Simulation summary

1. HfTaN2 (space group P-6m2): GGA-PBEsol unit cell volume (4 atoms) 43.51 Å³
2. Fe2Ga5 (space group No. 127): r²SCAN cell volume V (14 atoms) 203.1 Å³